Calculated properties

Formula  Space group  Method  E_above_hull [meV per atom]  Energy of cohesion [eV/atom]  Calculated density [g/cc]  Formation energy per atom including spin-orbit coupling [eV/atom]
Cs2RbIF6  P-1  r2SCAN  44  3.22  4.25  -2.350